We ran r²SCAN on Ba2Mg3Zn4 (Cmce) and found that its bare plasma frequency ω_pl is 2.69 eV, its rms Fermi velocity ⟨v_F²⟩^(1/2) is 3.52 ×10⁵ m/s, its product of resistivity and mean free path is 26.1 ×10⁻¹⁶ Ω m², its minimum plasma energy ħω_p is 2.56 eV, its ω_p,max is 2.93 eV and its resistivity–mean free path product along the best axis is 23.6 ×10⁻¹⁶ Ω m².